{"compound": "La4PNS2", "space_group": "P2/m", "method": "r2SCAN", "elastic stiffness constant C44 [GPa]": 63.0, "elastic stiffness constant C55 [GPa]": 63.4, "elastic stiffness constant C66 [GPa]": 50.4, "elastic stiffness constant C15 [GPa]": -19.8, "elastic stiffness constant C25 [GPa]": 19.7, "elastic stiffness constant C35 [GPa]": 0.5}
{"compound": "C11H19NO4", "space_group": "No. 1", "method": "r2SCAN+rVV10", "elastic stiffness constant C24 [GPa]": 2.1, "elastic stiffness constant C25 [GPa]": 0.3, "elastic stiffness constant C26 [GPa]": 8.8, "elastic stiffness constant C34 [GPa]": -0.9, "elastic stiffness constant C35 [GPa]": -1.6, "elastic stiffness constant C36 [GPa]": 2.3}
{"compound": "Sc8PdAu2", "space_group": "No. 12", "method": "r2SCAN", "elastic stiffness constant C46 [GPa]": 0.6}
{"compound": "BaBi2Ga2O7", "space_group": "No. 5", "method": "r2SCAN", "elastic stiffness constant C44 [GPa]": 20.1, "elastic stiffness constant C55 [GPa]": 20.0, "elastic stiffness constant C66 [GPa]": 27.9, "elastic stiffness constant C15 [GPa]": 8.9, "elastic stiffness constant C25 [GPa]": 1.1, "elastic stiffness constant C35 [GPa]": 5.0}